First-principles data

Task: estimate the DFT (r2SCAN) result for K₃TaNb₂O₉ (space group #123).
Answer: volume of the conventional unit cell 191.5 Å³ and number of formula units Z 1

Q: What does DFT-PBEsol give for ordered KHgP₀.₅Sb₀.₅ (space group #187)?
A: The volume of the conventional unit cell (6 atoms) is 185.0 Å³.

Task: estimate the DFT (r2SCAN) result for SrLaCu₂Sn₁₂ (space group #139).
Answer: volume of the conventional unit cell (32 atoms) 889.7 Å³ and volume per atom 27.80 Å³

Task: estimate the hybrid DFT (HSE06) result for Lu6TeO12 (space group R-3).
Answer: volume of the conventional unit cell (hexagonal axes) 736.5 Å³ and number of formula units Z 3

Q: What does DFT-PBE give for MnFe₂P₂ (space group #139)?
A: The volume of the conventional unit cell (10 atoms) is 123.5 Å³.

Q: What does DFT (r2SCAN) give for V2Mo2Al3 (space group R-3m)?
A: The volume of the conventional unit cell (hexagonal axes, 21 atoms) is 303.4 Å³ and the volume per atom is 14.45 Å³.

Q: What does DFT (r2SCAN) give for NaCaSb3O9 (space group R-3)?
A: The volume of the conventional unit cell (hexagonal axes) is 1112 Å³ and the number of atoms in the cell is 84.

Q: What does DFT (r2SCAN) give for PdSi3As4 (space group I-42m)?
A: The volume of the conventional unit cell is 341.0 Å³ and the number of atoms in the cell is 16.

Q: What does SevenNet-0+D3(BJ) (machine-learned potential) give for Ba₅BiAsO₂ (space group #8)?
A: The volume of the conventional unit cell (Z = 2) is 598.1 Å³ and the volume per atom is 33.23 Å³.

Q: What does DFT (LDA) give for Cd₃Sn₂Te₅ (space group #12)?
A: The volume of the conventional unit cell is 558.8 Å³ and the number of atoms in the cell is 20.

Q: What does r2SCAN+SOC give for ZrTiZn (space group #129)?
A: The volume of the conventional unit cell (6 atoms) is 108.9 Å³.

Q: What does PET-OMat-S (machine-learned potential) give for MoSi2-type Zr2Pd (space group I4/mmm)?
A: The volume of the conventional unit cell (6 atoms) is 120.8 Å³.

Q: What does DFT-PBEsol give for La₂Pd₂Sn (space group #127)?
A: The volume of the conventional unit cell (Z = 2) is 238.0 Å³ and the volume per atom is 23.80 Å³.

Q: What does r2SCAN+rVV10 give for TaNb₂VSe₈ (space group #160)?
A: The volume of the conventional unit cell (hexagonal axes, 36 atoms) is 790.2 Å³.

Task: estimate the DFT (r2SCAN) result for Nb₃W₅ (space group #166).
Answer: volume of the conventional unit cell (hexagonal axes) 793.0 Å³ and number of formula units Z 6

Q: What does DFT-PBEsol give for Au₃InBi₂ (space group #63)?
A: The volume of the conventional unit cell (24 atoms) is 576.8 Å³ and the volume per atom is 24.04 Å³.

Q: What does DFT (r2SCAN) give for CrB-type YGe?
A: The volume of the conventional unit cell is 181.8 Å³, the number of atoms in the cell is 8 and the volume per atom is 22.73 Å³.

Q: What does r2SCAN+rVV10 give for L12 LaPd3 (space group Pm-3m)?
A: The volume of the conventional unit cell (4 atoms) is 72.92 Å³.

Q: What does r2SCAN+U give for Cu₂VO₃ (space group #4)?
A: The volume of the conventional unit cell is 268.1 Å³ and the number of atoms in the cell is 24.

Q: What does DFT (LDA) give for Y₂Si₂Se₇ (space group #12)?
A: The volume of the conventional unit cell is 585.0 Å³ and the number of formula units Z is 2.

Task: estimate the DFT (r2SCAN) result for La4Mg3Ag (space group P4/mmm).
Answer: volume of the conventional unit cell 243.8 Å³ and number of atoms in the cell 8

Q: What does r2SCAN+rVV10 give for spinel Zn₂SiO₄?
A: The volume of the conventional unit cell (Z = 8) is 536.0 Å³ and the volume per atom is 9.572 Å³.

Q: What does DFT (r2SCAN) give for rhombohedral YOCl?
A: The volume of the conventional unit cell (hexagonal axes, Z = 6) is 358.9 Å³ and the volume per atom is 19.94 Å³.

Task: estimate the r2SCAN+U result for Hg₂CdMnO₆ (space group #2).
Answer: volume of the conventional unit cell 303.8 Å³, number of formula units Z 2 and volume per atom 15.19 Å³